Simulation summary

formula & space group & system & method & remark & result & measured \\
\hline
Sn$_5$SbSe$_4$ & No. 87 & - & r2SCAN+rVV10 & - & average Bader volume of Sn 24.0 Å^3; average Bader volume of Sb 32.2 Å^3; average Bader volume of Se 29.8 Å^3 & - \\
TlCuPu$_2$S$_4$ & No. 63 & - & HSE06 & - & calculated energy gap 1.55 eV & - \\
diiron arsenide & No. 129 & - & r²SCAN & - & CIELAB lightness L* 76; CIELAB red-green coordinate a* 3; CIE 1976 b* coordinate 6 & - \\
Sc$_{22}$Hf$_{16}$N$_{39}$ & No. 156 & - & r2SCAN+rVV10 & - & D$_{calc}$ 8.27 g/cm3; energy above the convex hull of competing phases 34 meV atom⁻¹; cohesive energy 7.20 eV atom⁻¹; D(E$_F$) 0.17 per eV per atom & - \\
BaSrZn2 & P4/mmm & - & r²SCAN & - & average Bader volume of Ba 30.3 Å^3; average Bader volume of Sr 23.0 Å^3; average Bader volume of Zn 36.5 Å^3 & - \\
amorphous Si61Al39 oxynitride with 31% N & - & - & r2SCAN with HSE06's shift & a learned potential made the glass & calculated Tauc optical gap 5.358 eV; refractive index (633 nm) 1.722 & - \\
Ca$_3$AsP & No. 161 & - & r²SCAN & - & bulk modulus K 42 GPa & - \\
ZrRhPd & No. 65 & - & r²SCAN & - & N(E$_F$) 0.26 per eV per atom & - \\
Ag(NH$_3$)Br(010) slab & No. 11 & top layer H, then AgNHBr, from the bulk band edges & HSE06 & - & surface electron affinity χ 2.50 eV & - \\
HgCd$_3$Se$_4$ & No. 31 & mercury vacancy (V$_{Hg}$) & r2SCAN+rVV10 with HSE06 band edges & further charges may be stable & (-1/-2) defect level above the top of the valence band 0.65 eV; (-1/-2) defect level below the bottom of the conduction band 0.49 eV & - \\
β-Nb2C & P-31m & - & r²SCAN & - & bulk resistivity at room temperature 37.6 μΩ-cm & Nb2C (hcp, P63/mmc): resistivity 65 μΩ cm (298 K) \\
BaGeO3 & P212121 & holes & r2SCAN+SOC & The holes are so heavy that they may hop rather than move in bands, which the calculation assumes & Seebeck coefficient (1e+18 cm⁻³ doping, 600 K) 849 μV K⁻¹; Seebeck coefficient (1e+19 cm⁻³ doping, 600 K) 651 μV K⁻¹; Seebeck coefficient (1e+20 cm⁻³ doping, 600 K) 453 μV K⁻¹; Seebeck coefficient (1e+21 cm⁻³ doping, 600 K) 255 μV K⁻¹ & - \\
HgCdBe$_2$S$_4$ & No. 121 & - & r2SCAN+rVV10 with independent particles and HSE06's gap, at long wavelengths & - & long-wavelength birefringence in the independent-particle approximation 0.126; long-wavelength refractive index (IPA) 2.41 & - \\
CaCuNiGa2 & I-4m2 & - & PBEsol & - & softest optical mode frequency at q = 0 (negative if unstable) 55.80 1/cm & - \\
ZnNiGeO$_4$ & No. 63 & - & r2SCAN+U & - & principal EFG component V$_{zz}$ at the Zn site 7.19 ×10²¹ V/m²; quadrupole asymmetry parameter for zinc 0.89; magnitude of the Zn quadrupole coupling constant 21.2 MHz; highest-frequency Zn NQR line 5.71 MHz; principal EFG component V$_{zz}$ at the Ni site -2.67 ×10²¹ V/m²; quadrupole asymmetry parameter for nickel 0.20 & - \\
CaAl$_2$Sb$_2$O$_7$ & No. 155 & - & r²SCAN & - & bulk modulus K 68 GPa & - \\
Cs$_2$Rb$_3$IO$_6$ & No. 12 & - & r²SCAN & - & magnitude of the I quadrupole coupling constant 7.15 MHz; highest-frequency I NQR line 1.98 MHz & - \\
Y$_3$RuGa$_3$Ge$_2$(10-10) slab & No. 189 & 17.9 Å slab & r²SCAN & - & vacuum work function 3.12 eV & - \\
Y$_5$NbRu$_6$ & No. 71 & - & r²SCAN & - & principal EFG component V$_{zz}$ at the Nb site 0.91 ×10²¹ V/m²; quadrupole asymmetry parameter for niobium 0.61; magnitude of the Nb quadrupole coupling constant 7.06 MHz; highest-frequency Nb NQR line 1.14 MHz & - \\
Gd$_2$VO$_4$(AsO$_4$) & No. 119 & temp. 600 K & r²SCAN & - & third-order force as a percentage of the second-order force for classical thermal displacements 21; four-phonon share of heat-carrying phonon scattering in per cent 10; tunnelling contribution as a percentage of thermal conductivity 11 & - \\
CdZn$_3$Se$_4$(102) slab & No. 121 & - & r2SCAN+rVV10 & - & surface ionisation energy 5.97 eV & - \\
CsTlThBr$_6$ & No. 163 & - & r2SCAN+rVV10 & - & principal EFG component V$_{zz}$ at the Th site 4.07 ×10²¹ V/m²; quadrupole asymmetry parameter for thorium 0.00; magnitude of the Th quadrupole coupling constant 306 MHz; highest-frequency Th NQR line 91.8 MHz; principal EFG component V$_{zz}$ at the Br site 8.51 ×10²¹ V/m²; quadrupole asymmetry parameter for bromine 0.55 & - \\
shandite-type Ni$_3$Tl$_2$S$_2$ & - & - & r²SCAN & - & ε″ (interband, 0.5 eV) 46; ε″ (interband, 0.75 eV) 25; ε″ (interband, 1 eV) 20; ε″ (interband, 1.25 eV) 19; ε″ (interband, 1.5 eV) 18; ε″ (interband, 2 eV) 12 & - \\
Y4Cu3Ga & R-3m & - & r²SCAN & - & ħω_p 3.62 eV; Fermi velocity v$_F$ (rms) 4.18 ×10⁵ m/s; λ × ρ$_0$ 16.9 ×10⁻¹⁶ Ω m²; smallest principal plasma frequency 3.54 eV; maximum plasma frequency 3.79 eV; ρλ product along the best axis 15.5 ×10⁻¹⁶ Ω m² & - \\